Calculated properties

## Co11RhGa24 (space group No. 139), dilute Rh dopant
r2SCAN results
dopant solution energy: -1.06 eV
dissolution energy per dopant atom at saturation: 0.40 eV
dopant relaxation volume: 7.6 Å³
dopant–vacancy binding energy: 0.05 eV